DFT results

[MACE-MPA-0 (machine-learned potential)] intermetallic VFeRhPt (Pmmm, #47): unit cell volume (4 atoms) = 54.58 Å³, volume per atom = 13.65 Å³